Calculated properties

| Compound | Symmetry | Functional | Result |
|---|---|---|---|
| Ni(100) deposited on MgGeP2(001) | - | r2SCAN+rVV10 | shortest interfacial contact distance 2.13 Å |
| ordered Sn0.5Si0.5HfO4 | No. 71 | r2SCAN | electron band mass 0.42 m_0 |